Simulation summary

r²SCAN predicts that LiZn2InSe4 (space group Pc) has a volume of the unit cell (Z = 2) of 390.1 Å³.
HSE06 predicts that YMgLa2 (space group Fm-3m) has a volume of the unit cell (16 atoms) of 538.9 Å³.
r2SCAN+U predicts that LiFeF4 (space group P21/c, No. 14) has a volume of the unit cell (12 atoms) of 130.7 Å³.
r2SCAN+rVV10 gives ZrAg3 (space group Pm-3m, No. 221) a volume of the unit cell of 75.01 Å³, a number of formula units Z of 1 and a volume per atom of 18.75 Å³.
PET-OMAD-S (machine-learned potential) predicts that Te2GeO6 (space group P21/c, No. 14) has a volume of the unit cell of 260.8 Å³ and a number of atoms in the cell of 18.
r²SCAN predicts that NbPt3 (space group Pm-3m, No. 221) has a volume of the unit cell of 62.83 Å³ and a number of formula units Z of 1.
r2SCAN+rVV10 predicts that layered perovskite K2ZnF4 has a volume of the unit cell of 209.9 Å³ and a number of atoms in the cell of 14.
r2SCAN+rVV10 gives SiAs4Te8 (space group F-43m, No. 216) a volume of the unit cell (52 atoms) of 1608 Å³ and a volume per atom of 30.92 Å³.
OFR2 gives V2C (space group P-3m1, No. 164) a volume of the unit cell of 32.06 Å³, a number of atoms in the cell of 3 and a volume per atom of 10.69 Å³.
r²SCAN gives ZrCu2Sn (space group P63/mmc, No. 194) a volume of the unit cell of 134.7 Å³, a number of atoms in the cell of 8 and a volume per atom of 16.84 Å³.
revPBE+D3(BJ) gives w-BN a volume of the unit cell (Z = 2) of 23.43 Å³.
r²SCAN gives CaLa2MgAl2 (space group C2/m, No. 12) a volume of the unit cell (24 atoms) of 671.5 Å³.